Calculated properties

At the DFT-PBEsol level, Pb2SnZnTe4 in Pm (remark: doubtful) shows an orientationally averaged electronic relative permittivity εr,∞ of 13.98 and a zero-frequency electronic refractive index (directional average) of 3.739.
According to DFT-r2SCAN, Fe2ZnGa5 in P42/m has a B0 of 93 GPa.